Simulation summary

tetragonal AgFe2Hf3 (P4/mmm, no. 123) was studied in r²SCAN, where its g(EF) equals 0.52 per eV per atom.

Within r²SCAN, Fe2NiPd6 (Fmmm) is found to have a g(EF) of 0.51 per eV per atom.